Compound; Symmetry; Case; Functional; Result
monoclinic Na2PuZr2Se6; C2/m, No. 12; -; r2SCAN+rVV10; "nearest-neighbour bond length d(Zr–Se) 2.72 angstrom; nearest-neighbour bond length d(Pu–Se) 2.89 angstrom; nearest-neighbour bond length d(Na–Se) 2.92 angstrom"
Pt0.75Pd0.25Te2; P-3m1; random alloy; r2SCAN+rVV10; E_form -0.41 eV per atom